DFT results

Calculations on tetragonal AuGa4Pd3Y2 (P-4m2) with DFT-r2SCAN yield a unscreened plasma energy of free electrons of 5.23 eV, a least unscreened plasma energy over polarisations of 4.03 eV, a lowest plasmon of 13.20 eV, a plasmonic quality −ε1/ε2 at 633 nm of 1.0, a sunlight absorbed by an opaque piece of 32 % and a daylight through a 10 nm film of 41 %. Calculations on Ga2AlN3 (C2221) with PET-OMat-S (machine-learned potential) yield a mean lattice thermal conductivity at 300 K of 84.33 W/(m K) and a mean lattice thermal conductivity at 300 K with a single isotope of each element of 89.29 W/(m K). With DFT-r2SCAN, we obtain for hexagonal AlLaNiPd (P63mc) an electrons per atom (filled shells, Pd 4d) of 9.3, a band centre from the Fermi level (filled shells, Pd 4d) of -3.73 eV, an electrons per atom (filled shells, Al 3p) of 2.2 and a band centre from the Fermi level (filled shells, Al 3p) of -2.76 eV. Calculations on monoclinic CoMn2O4Si (Cm) with r²SCAN+U yield a field gradient Vzz (Co) of 7.61 ×10²¹ V/m², a field gradient's asymmetry (Co) of 0.08, a quadrupole coupling size (Co) of 77.3 MHz, a highest NQR line (Co) of 16.6 MHz, a field gradient Vzz (Mn) of -3.47 ×10²¹ V/m² and a field gradient's asymmetry (Mn) of 0.43. With r²SCAN+rVV10, we obtain for rhombohedral ordered MgTe0.5S0.5 (R3m) a field gradient Vzz (Te) of 10.7 ×10²¹ V/m², a field gradient's asymmetry (Te) of 0.00, a field gradient Vzz (S) of -2.40 ×10²¹ V/m², a field gradient's asymmetry (S) of 0.00, a quadrupole coupling size (S) of 4.03 MHz and a highest NQR line (S) of 2.02 MHz. Calculations on monoclinic BaGe2Mg3 (C2/m) with DFT-r2SCAN yield a formation energy of -0.46 eV/atom. Calculations on rhombohedral Bi2S2Te (R3m) with HSE06+SOC yield a undoped carriers of each sign (300 K) of 1.4e+16 per cm³, a undoped carriers of each sign (600 K) of 1e+18 per cm³ and a undoped carriers of each sign (900 K) of 6.3e+18 per cm³. With DFT (LDA), we obtain for LaTaC2 (R-3m) a volume of 14.0 Å³/atom.